the indium zirconium tin telluride In3Zr4SnTe4 [P-4m2, #115] was studied in r2SCAN, where its unit cell volume (Z = 1) equals 292.1 Å³. the Ti-Zn-Ga compound Ti2ZnGa3 [P2/m, #10] was studied in r2SCAN, where its unit cell volume (6 atoms) equals 91.02 Å³. Within AM05, Ti2AlC [R-3m] is found to have a unit cell volume (hexagonal axes, Z = 3) of 163.9 Å³ and a volume per atom of 13.66 Å³. Within PBEsol, the U-Fe-Ga compound UFeGa5 [P4/mmm, #123] is found to have a unit cell volume (7 atoms) of 116.5 Å³ and a volume per atom of 16.65 Å³.